We ran r²SCAN on Zn10MgSr (#47) and found that its cell volume per atom is 17.1 A^3/atom.
When ZnSiAsP (Cc) is calculated with HSE06, the magnetic moment per atom is 0.00 μB per atom.
We ran r²SCAN on Sn2In3RuY3 (#189) and found that its G is 45.4 GPa, its E-modulus is 113 GPa, its Poisson's ratio is 0.25, its density ρ is 7.22 g/cm³, its inverse volume compressibility is 75.3 GPa and its AU is 0.19.
We ran r²SCAN on Al8PdSi7O28 (#1) and found that its density ρ is 3.38 g/cm³ and its crystal binding energy relative to isolated atoms is 6.18 eV/atom.
We ran r2SCAN+rVV10 on AlRu3Sb4 (#10) and found that its density ρ is 8.83 g/cm³, its energy relative to competing phases is 30 meV per atom, its crystal binding energy relative to isolated atoms is 4.74 eV/atom and its density of states at the Fermi level is 0.21 per eV per atom.
When Pb2AuPdY4 (#6) (1 + 1 superlattice) is calculated with GGA-PBEsol, the cell volume per atom is 25.3 A^3/atom.
We ran r²SCAN on AlBe4C2N (#156) and found that its magnetic moment per atom is 0.00 μB per atom.
When NaCo(SO4)F·2H2O (#11) is calculated with r2SCAN+U, the energy offset ΔE to the next same-spin valence band is 0.00 eV.